NaSnTeI (Pmm2) was studied in an independent-particle absorption spectrum (r2SCAN+rVV10, shifted to G0W0's gap), where its optical absorption coefficient α at 1064 nm equals 6.15 per μm, its birefringence (λ = 1064 nm) equals 1.992, its refractive index at 1064 nm equals 4.99 and its calculated optical absorption edge minus bandgap equals 0.02 eV.
NbTeI (R3m) was studied in an independent-particle absorption spectrum (r2SCAN+rVV10, shifted to G0W0's gap), where its optical absorption coefficient α at 1064 nm equals 0.00 per μm, its birefringence (λ = 1064 nm) equals 1.136, its refractive index at 1064 nm equals 4.01 and its calculated optical absorption edge minus bandgap equals 0.57 eV.